HSE06 predicts that RbNaBr2 (R-3m) has a cell volume (hexagonal axes) of 408.5 Å³ and a number of atoms in the cell of 12.
r²SCAN gives orthorhombic Ti$_{2}$PbO (Cmcm, orthorhombic) a cell volume of 272.5 Å³ and a number of atoms in the cell of 16.
r²SCAN predicts that tetragonal Nb$_{2}$Ni$_{2}$Pd (P4/mbm, tetragonal) has a cell volume (10 atoms) of 144.1 Å³.
HSE06 predicts that Ni3In (P63/mmc) (remark: doubtful) has a cell volume (Z = 2) of 105.5 Å³.